First-principles data

tetragonal CaIrSi3 in #107 was studied in SevenNet-0 (machine-learned potential), where its minimum optical phonon frequency ω_min at the Γ point (imaginary modes negative) equals 77.99 cm⁻¹.
cubic AsB in #216 (+1.6% [110] uniaxial strain) was studied in r2SCAN, where its minimum optical phonon frequency ω_min at the Γ point (imaginary modes negative) equals 681.2 cm⁻¹.
Within rVV10, monoclinic S2Sb in #5 is found to have a minimum optical phonon frequency ω_min at the Γ point (imaginary modes negative) of 11.78 cm⁻¹.
Within WC, cubic AsAuBaCa in #216 is found to have a minimum optical phonon frequency ω_min at the Γ point (imaginary modes negative) of 63.98 cm⁻¹.
AuPt2Zn in I-4m2 (-1% biaxial strain in the (001) plane) was studied in r2SCAN, where its minimum optical phonon frequency ω_min at the Γ point (imaginary modes negative) equals 84.66 cm⁻¹.
rhombohedral Au2SbSn in #160 was studied in PBEsol, where its minimum optical phonon frequency ω_min at the Γ point (imaginary modes negative) equals 66.50 cm⁻¹.
CsScS2O8 in P-3m1 was studied in PBEsol, where its minimum optical phonon frequency ω_min at the Γ point (imaginary modes negative) equals -64.90 cm⁻¹, its orientationally averaged electronic relative permittivity ε_r,∞ equals 2.648, its orientationally averaged refractive index in the long-wavelength limit equals 1.627 and its birefringence Δn (n_e − n_o) equals -0.049. As measured, CsScS2O8 (trigonal, anhydrous alum type, P321) has a refractive index of 1.558 (single crystal, at 589 nm, in the basal plane).
Within PBEsol, β-Lu2O7Si2 (ε_biax = -1.5% in the (100) plane) is found to have a minimum optical phonon frequency ω_min at the Γ point (imaginary modes negative) of 87.72 cm⁻¹, an orientationally averaged electronic relative permittivity ε_r,∞ of 3.347 and an orientationally averaged refractive index in the long-wavelength limit of 1.829. Measurements on Lu2O7Si2 (C2/m) find a refractive index of 1.74 (Ce-doped).
Within PBEsol, trigonal Cd4Se5TeZn2 in #156 (P = 2 GPa) is found to have a minimum optical phonon frequency ω_min at the Γ point (imaginary modes negative) of 19.72 cm⁻¹.
Within PET-OMAD-S (machine-learned potential), tetragonal Ba2SrZn in #99 is found to have a minimum optical phonon frequency ω_min at the Γ point (imaginary modes negative) of 38.68 cm⁻¹.
Within r2SCAN, tetragonal Hg4MgSTe4 in #119 (ε_biax = +1.5% in the (001) plane) is found to have a minimum optical phonon frequency ω_min at the Γ point (imaginary modes negative) of 11.63 cm⁻¹.
Within MACE-MPA-0 (machine-learned potential), HgMg4S2Te3 in R3m is found to have a minimum optical phonon frequency ω_min at the Γ point (imaginary modes negative) of 20.82 cm⁻¹.
hcp Ni (sheared by +3% between the [1-100] and [11-20] axes) was studied in CHGNet 0.3.0 (machine-learned potential), where its minimum optical phonon frequency ω_min at the Γ point (imaginary modes negative) equals 149.3 cm⁻¹.
Within r2SCAN, orthorhombic CrTi7 in #65 is found to have a minimum optical phonon frequency ω_min at the Γ point (imaginary modes negative) of 29.88 cm⁻¹.
orthorhombic GeNiTi in #62 (+1% [010] uniaxial strain) was studied in PBEsol, where its minimum optical phonon frequency ω_min at the Γ point (imaginary modes negative) equals 109.0 cm⁻¹.
Within r2SCAN, orthorhombic ordered Cd0.6Zn0.4Te in #44 is found to have a minimum optical phonon frequency ω_min at the Γ point (imaginary modes negative) of 31.81 cm⁻¹, an isotropic average of the lattice thermal conductivity tensor at 300 K of 4.279 W m⁻¹ K⁻¹ and a directionally averaged lattice thermal conductivity at 300 K without isotope scattering of 4.342 W m⁻¹ K⁻¹.